First-principles data

WMoSe2S2 (P3m1) by r²SCAN+D3(BJ) => cell volume 114.8 Å³, number of formula units Z 1, volume per atom 19.13 Å³
orthorhombic F7Gd2Rb (#65) by DFT (r2SCAN) => unit cell volume 362.8 Å³, number of atoms in the cell 20
GeSiO4 (I41md) by rigid-ion Morse (force field) => cell volume V 213.5 Å³, number of formula units Z 4
monoclinic IrNi2PtSi4 (#6) by MACE-MPA-0 (machine-learned potential) => unit-cell volume (Z = 1) 108.5 Å³, volume per atom 13.56 Å³
CoWN2 (P63/mmc) by DFT (PBE) => cell volume V 77.60 Å³, number of formula units Z 2
TcGe (P213) by DFT (r2SCAN) => conventional cell volume (Z = 4) 116.0 Å³
orthorhombic F7FeK2Ni (#74) by PBE+U => unit cell volume 653.8 Å³, number of atoms in the cell 44, volume per atom 14.86 Å³
rhombohedral Au2CuZn4 (#166) by DFT (r2SCAN) => unit cell volume (hexagonal axes) 331.0 Å³, number of atoms in the cell 21, volume per atom 15.76 Å³
hexagonal B42KMg12Sc12 (#189) by r²SCAN+rVV10 => cell volume (67 atoms) 791.3 Å³
orthorhombic Ca3O4Sr (#65) by DFT (r2SCAN) => cell volume 234.1 Å³, number of formula units Z 2
rhombohedral Ca3LiO6Ru (#167) by DFT (r2SCAN) => unit cell volume (hexagonal axes, Z = 6) 786.7 Å³
beta-Ge3N4 (#176) by r²SCAN+D3(BJ) => volume of the conventional unit cell (14 atoms) 171.4 Å³, volume per atom 12.24 Å³
rhombohedral HfSTe (#166) by HSE06+D3(BJ) => cell volume (hexagonal axes) 450.7 Å³, number of atoms in the cell 18, volume per atom 25.04 Å³
monoclinic Ag3Cu2PdSn2 (#6) by PET-OMat-S (machine-learned potential) => conventional cell volume (Z = 1) 138.0 Å³
monoclinic O5SiTm2 (#14) by DFT (r2SCAN) => conventional cell volume (32 atoms) 385.9 Å³
orthorhombic CoO6Ru2 (#65) by r²SCAN+U => unit cell volume 374.4 Å³, number of atoms in the cell 36
monoclinic LiMnOs3 (#12) by DFT (r2SCAN) => conventional cell volume (Z = 8) 584.0 Å³
δ′-NNb (#194) by DFT (PBE) => cell volume V 42.85 Å³, number of formula units Z 2, volume per atom 10.71 Å³
rhombohedral CSi3 (#160) by DFT (r2SCAN) => unit cell volume (hexagonal axes, Z = 6) 353.6 Å³
hexagonal AgCo (#187) by EAM (force field) => volume of the unit cell (Z = 1) 28.56 Å³, volume per atom 14.28 Å³
monoclinic MnNdO4 (#14) by DFT (r2SCAN) => unit cell volume 314.6 Å³, number of formula units Z 4
rhombohedral CdNiO2 (#166) by DFT-LDA => conventional cell volume (hexagonal axes, Z = 3) 125.7 Å³, volume per atom 10.47 Å³
Na2AsF5 (I4mm) by DFT-LDA => conventional cell volume 198.6 Å³, number of atoms in the cell 16
tetragonal Cu2HgS4Ti (#121) by r²SCAN+rVV10 => cell volume (16 atoms) 319.3 Å³, volume per atom 19.96 Å³